Simulation summary

formula  symmetry  system  method  result  measured
Nb3SbS6  Cm  -  DFT-r2SCAN  mass per unit volume 4.83 g/cm³; cohesive energy 5.03 eV per atom  -
SnS2O7  P2_1  -  DFT-PBE  mass per unit volume 2.51 g/cm³; energy relative to the most stable decomposition products 24 meV atom⁻¹; cohesive energy 4.38 eV per atom  -
TlF  Fm-3m  -  DFT-r2SCAN  mass per unit volume 8.60 g/cm³; cohesive energy 3.30 eV per atom  TlF (Pbcm): density = 8.23 g/cm³ (277 K), cohesive energy = 582 kJ/mol (heats of formation)
LiScSn  P63/mmc  no spin  DFT-r2SCAN  mass per unit volume 4.69 g/cm³; cohesive energy 3.60 eV per atom; DOS at EF 0.282 per eV per atom  -